Calculations on n-type carriers in zircon-type HfSiO4 with PBEsol on HSE06 bands yield a total DOS mass m_d* at T = 300 K of 9.3 m0, an effective DOS at 300 K of 71 ×10¹⁹ per cm³, a calculated Seebeck coefficient S at 300 K and 1 × 10¹⁸ cm⁻³ of -700 uV/K, a modeled maximum power factor at 300 K of 13 μW/(cm K²), a high-frequency dielectric constant of 3.50 and a total dielectric constant (electronic + ionic) of 12.3.